Calculated properties

## ThNF (R-3m), at 600 K
r²SCAN results
v_median of heat carriers along the axis of smallest κ: 1.7 km/s
median lifetime of phonons carrying heat along the worst-conducting direction: 11 ps

## hexagonal In1 N1 Ti2 (P63/mmc, #194), absolute temperature 300 K
r²SCAN results
median v_g (heat carriers, highest-κ direction): 2.1 km/s
median heat-carrier lifetime in the most thermally conductive direction: 12 ps

## tetragonal Al5 Au1 Te8 (P-42m, #111), absolute temperature 300 K
r²SCAN+rVV10 results
v_median of heat carriers along the axis of smallest κ: 1.0 km/s
median lifetime of phonons carrying heat along the worst-conducting direction: 25 ps

## rhombohedral Ba1 Ni2 O8 P2 (R-3, #148), absolute temperature 300 K
r²SCAN+U results
median v_g (heat carriers, highest-κ direction): 2.3 km/s
median heat-carrier lifetime in the most thermally conductive direction: 5.9 ps

## MoO3 (P63/m), at 300 K
r²SCAN results
median v_g (heat carriers, highest-κ direction): 2.9 km/s
median heat-carrier lifetime in the most thermally conductive direction: 4.8 ps

## tetragonal O9 Sr1 V4 (P4/n, #85), absolute temperature 300 K
r²SCAN+U results
v_median of heat carriers along the axis of smallest κ: 1.9 km/s
median lifetime of phonons carrying heat along the worst-conducting direction: 10 ps

## hexagonal Pt1 S2 (P63mc, #186), absolute temperature 600 K
r²SCAN+rVV10 results
v_median of heat carriers along the axis of smallest κ: 0.67 km/s
median lifetime of phonons carrying heat along the worst-conducting direction: 37 ps

## triclinic Cu1 O7 P2 Zn1 (P-1, #2), absolute temperature 300 K
r²SCAN results
median v_g (heat carriers, highest-κ direction): 2.2 km/s
median heat-carrier lifetime in the most thermally conductive direction: 7.6 ps